Crystal	Space group	Theory	Result
orthorhombic ScHfPt₄Si₂ (scandium hafnium platinum silicide)	Amm2	SevenNet-0 (machine-learned potential)	conventional cell volume 258.8 Å³; number of formula units Z 2
rhombohedral CdSb₂S₄	R3̄m	rev-vdW-DF2	cell volume V (hexagonal axes, 21 atoms) 487.0 Å³
hexagonal Zr₂ZnO (zirconium zinc oxide)	P6₃/mmc	r²SCAN	volume of the unit cell 128.3 Å³; number of atoms in the cell 8
Mg2Pt9Au	P4/mmm	HSE06	cell volume V (Z = 1) 183.1 Å³
monoclinic Zn₂Ge₂PAs₃	C2	SevenNet-l3i5 (machine-learned potential)	cell volume 727.3 Å³; number of formula units Z 4
hexagonal TaP (tantalum phosphide)	P6̄m2	PBE	conventional cell volume 31.84 Å³; number of atoms in the cell 2; volume per atom 15.92 Å³
orthorhombic BaPbNCl	Pmm2	r²SCAN	conventional cell volume 109.3 Å³; number of atoms in the cell 4; volume per atom 27.33 Å³
HfTiO4	R-3m	PBEsol	volume of the unit cell (hexagonal axes, 18 atoms) 178.9 Å³; volume per atom 9.939 Å³
Hg3MoO6	R-3	r²SCAN	unit-cell volume (hexagonal axes, Z = 6) 854.4 Å³
NaCl-type SrTe	-	OFR2	volume of the unit cell 290.3 Å³; number of formula units Z 4; volume per atom 36.29 Å³
tetragonal Ni₂VGa intermetallic	I4/mmm	r²SCAN	cell volume V (8 atoms) 95.44 Å³
hexagonal MgTa₃B₈ (magnesium tantalum boride)	P6/mmm	r²SCAN-L	cell volume V 111.1 Å³; number of formula units Z 1